Computed values

At the AM05 level, NiCr₂ (Fd-3m, cubic) shows a V/N of 11 Å³/atom.
At the DFT (r2SCAN) level, LaCO (C2/m) shows an inverse volume compressibility of 88.7 GPa.
At the r2SCAN+rVV10 with HSE06 band edges level, an antimony monovacancy in BiSb₃Te₆ (R3m, rhombohedral) (site 3a at 0 0 0.6) shows an E(0/-) - E_VBM of 0.00 eV, an E_CBM - E(0/-) of 0.54 eV, an E(-/2-) - E_VBM of 0.00 eV, an E_CBM - E(-/2-) of 0.53 eV, an E(2-/3-) - E_VBM of 0.01 eV and an E_CBM - E(2-/3-) of 0.53 eV.
According to vdW-DF3-opt1, CoMoNb (P2/m, monoclinic) has a DOS within ~0.4 eV of E_F of 1.068 states/eV per atom.
According to DFT (r2SCAN), Pd₆TaSb (P4/mmm, tetragonal) (remark: metallic, and in good metals electrons carry most of the heat) has a κ_e (Wiedemann–Franz, 300 K) of 21 W/(m·K), a Pugh's ratio B/G of 3.14, a longitudinal acoustic velocity of 4.54 km s⁻¹, a transverse elastic wave velocity v_t of 2.15 km s⁻¹, an average sound speed v_avg of 2.42 km s⁻¹, a θ_Debye of 287 K and a minimum lattice thermal conductivity κ_min of 0.78 W/(m·K).
At the DFT (r2SCAN) level, Ni₉Ti₂Hf (P4/mmm, tetragonal) shows a position of the reflectivity dip of 510 nm and a reflectivity at the dip wavelength of 62 %.
According to r2SCAN+D4, tetradymite-type Sb2Te2Se (R-3m) has a computed Kane parameter E_p for the transition across the lowest direct bandgap of 0.89 eV.
According to PET-OMat-S (machine-learned potential), SnSi5N8 (Pm) (+2.25% shear strain between [010] and [001]) has a ΔE vs. the undeformed cell of 1.668 meV atom⁻¹ and a τ of 2.017 GPa.
At the DFT (r2SCAN) level, a neutral N vacancy in Mg2CrN3 (Cmc21) (site 4a at 0 0.37 0.11, N-rich) shows a formation energy without structural relaxation of 2.71 eV and a change in total magnetic moment of 1 Bohr magnetons.
According to r2SCAN+rVV10, the (201) surface plane of HgRh₂Gd₂ (P4/mbm, tetragonal) has a surface energy per unit area of 1.3 J/m².
At the r2SCAN+rVV10 level, the Nb₅Se₄ (100)/CuGaS₂ (103) interface (remark: this method failed a lab check: work of separation) shows a W_sep of 0.721 J/m².
According to DFT (r2SCAN), Au₂Pd₃Mg₄ (C2/m, monoclinic) has an elastic stiffness constant C46 of -7.8 GPa.
At the r2SCAN+rVV10 level, IrBrCl₆ (C2/c, monoclinic) shows a conduction-band density-of-states effective mass of 19 m₀, an effective density of states in the conduction band at room temperature of 2e+21 cm⁻³, an energy separation to the next conduction band of the same spin of 0.00 eV, an effective hole mass of 3.9 m₀, a m_h* (DOS) of 5.9 m₀ and an effective DOS N_v (T = 300 K) of 3.6e+20 cm⁻³.
According to r2SCAN+U, TaTiSr₂O₆ (P4/mmm, tetragonal) has an average Sr Bader charge of 1.63 e, an average Ti Bader charge of 2.17 e, an average Ta Bader charge of 2.87 e and an average O Bader charge of -1.38 e.
At the hybrid DFT (HSE06) level, a fluorine dopant on an oxygen site in glassy Si₃₆.₃₆O₄₅.₄₅N₁₈.₁₈ (mean over sites) (remark: this method failed its lab check in oxides; a learned potential made the glass; HSE06 spreads holes too much in silica; only 2 of 6 sites gave a value) shows an effective on-site correlation energy U at charge 0 of 0.10 eV.
At the DFT (r2SCAN) level, VTi₂AlO₆ (R3, rhombohedral) shows a V/N of 10 Å³/atom.